* Cu₅ZnGe (Cmmm, orthorhombic): r2SCAN energy above hull 98 meV/atom, cohesive energy 3.49 eV/atom, states at Fermi level 0.27 per eV per atom, unenhanced Sommerfeld coefficient 4.41 mJ/(mol K²), density 8.18 g/cm³
* Y₄AsTeSe₂ (P2/m, monoclinic): r2SCAN+rVV10 energy above hull 36 meV/atom, cohesive energy 5.43 eV/atom, states at Fermi level 0.38 per eV per atom, unenhanced Sommerfeld coefficient 7.20 mJ/(mol K²), density 5.89 g/cm³, formation energy with spin-orbit coupling -1.889 eV/atom
* Fe₄NiGa₂ (R3̄m, rhombohedral): r2SCAN energy above hull 43 meV/atom, cohesive energy 4.29 eV/atom, states at Fermi level 0.41 per eV per atom, unenhanced Sommerfeld coefficient 6.79 mJ/(mol K²), density 8.29 g/cm³
* Ga₂B₄N₃P₃ (C222, orthorhombic): PET-OMAD-S (machine-learned potential) lowest optical phonon at the zone centre (negative if imaginary) 131.4 cm⁻¹, mean linear thermal expansion coefficient at 300 K 5.098 10⁻⁶/K, mean Grüneisen parameter at 300 K 1.099, heat capacity at constant pressure at 300 K 192.2 J/(mol K), entropy at 298.15 K 155.8 J/(mol K)
* NiPt (Pmma, orthorhombic), at 9 GPa: PBEsol+DMFT electronic heat capacity coefficient γ 15.960 mJ/(mol K²) [expt.: Pt0.5Ni0.5 (alloy, disordered fcc, Fm-3m) at ambient pressure: Sommerfeld coefficient 12.81 mJ/(mol K²) (polycrystal, disordered, low-temperature specific heat)]
* Ba₂PtIn₃ (Cm, monoclinic): r2SCAN energy above hull 48 meV/atom, cohesive energy 3.52 eV/atom, states at Fermi level 0.31 per eV per atom, unenhanced Sommerfeld coefficient 4.38 mJ/(mol K²), density 7.34 g/cm³, formation energy with spin-orbit coupling -0.682 eV/atom
* Ta₂BeCo₃ (R3̄m, rhombohedral): PBEsol+DMFT electronic heat capacity coefficient γ 13.482 mJ/(mol K²)
* MnIn₂AlSe₆ (C2/c, monoclinic): r2SCAN+rVV10 energy above hull 83 meV/atom, cohesive energy 3.58 eV/atom, states at Fermi level 0.09 per eV per atom, unenhanced Sommerfeld coefficient 2.0 mJ/(mol K²), density 5.36 g/cm³
* VRh6Pt (P4/mmm): r2SCAN energy above hull 41 meV/atom, cohesive energy 5.58 eV/atom, states at Fermi level 1.05 per eV per atom, unenhanced Sommerfeld coefficient 19.84 mJ/(mol K²), density 13 g/cm³, formation energy with spin-orbit coupling -0.213 eV/atom
* Fr₂BaZn₃F₁₂ (R3̄m, rhombohedral): r2SCAN energy above hull 0.0 meV/atom, states at Fermi level 0.24 per eV per atom, unenhanced Sommerfeld coefficient 10.1 mJ/(mol K²), density 5.54 g/cm³, formation energy with spin-orbit coupling -2.701 eV/atom
* Ruddlesden-Popper Ca₄Ti₃O₁₀: r2SCAN isochoric heat capacity (50 K) 37 J/(mol K), isochoric heat capacity (100 K) 129 J/(mol K), isochoric heat capacity (200 K) 267 J/(mol K), isochoric heat capacity (298 K) 333 J/(mol K), isochoric heat capacity (600 K) 396 J/(mol K), isochoric heat capacity (1000 K) 413 J/(mol K) [expt.: heat capacity 337.76 J/(mol K) (298 K)]
* WCo (P4/mmm, tetragonal): PBEsol lowest optical phonon at the zone centre (negative if imaginary) 176.4 cm⁻¹, mean linear thermal expansion coefficient at 300 K 6.845 10⁻⁶/K, mean Grüneisen parameter at 300 K 2.041, heat capacity at constant pressure at 300 K 48.14 J/(mol K), entropy at 298.15 K 62.32 J/(mol K)